Compound	Symmetry	Functional	Result
monoclinic Al1 C4 Ta2 Ti1	P2/m, monoclinic	PET-MAD-S 1.6 (machine-learned potential)	cell volume V (8 atoms) 84.39 Å³
hexagonal B2 Bi1 S1 Zr4	P-6m2, hexagonal	r²SCAN	unit cell volume (8 atoms) 145.4 Å³
rhombohedral Bi1 Cs1 S1 Te1	R3m, rhombohedral	HSE06	unit cell volume (hexagonal axes) 425.6 Å³; number of atoms in the cell 12
monoclinic Ca1 F6 Ga2	P21/c, monoclinic	r²SCAN	conventional cell volume 386.3 Å³; number of formula units Z 2
C11b NbSi2	-	PBE	unit cell volume (6 atoms) 88.88 Å³
Ge	-	PBE	volume of the conventional unit cell (8 atoms) 192.1 Å³
orthorhombic Au5 Sr2 Zn5	Cmmm, orthorhombic	r²SCAN	unit cell volume 473.3 Å³; number of formula units Z 2
monoclinic Hg2 Mg1 S3	Cc, monoclinic	r²SCAN	cell volume 596.4 Å³; number of formula units Z 4; volume per atom 24.85 Å³
Co5Ge	Cmmm	LDA	unit cell volume 124.6 Å³; number of atoms in the cell 12
monoclinic ordered W0.5Mo0.5SSe	Cm, monoclinic	r2SCAN+D3(BJ)	cell volume V 229.1 Å³; number of atoms in the cell 12; volume per atom 19.10 Å³
Ba2TaSbO6	Fm-3m	r2SCAN+rVV10	unit cell volume 612.0 Å³; number of formula units Z 4
tetragonal ordered Ti0.25Zr0.75O2	P-4m2, tetragonal	MACE-MPA-0 (machine-learned potential)	unit-cell volume 137.0 Å³; number of atoms in the cell 12
rhombohedral I6 Na1 Rb2 Tl1	R-3, rhombohedral	SevenNet-0 (machine-learned potential)	cell volume V (hexagonal axes, 30 atoms) 1425 Å³
trigonal Be2 Si2 Th1 Zr1	P-3m1, trigonal	r²SCAN	unit cell volume (Z = 1) 100.4 Å³
triclinic Ba2 Cr1 N4 Sc1	P-1, triclinic	r²SCAN	cell volume V 1087 Å³; number of formula units Z 8
tetragonal Au1 Ge1 Se3	P4/nmm, tetragonal	r2SCAN+rVV10	cell volume V 209.3 Å³; number of atoms in the cell 10; volume per atom 20.93 Å³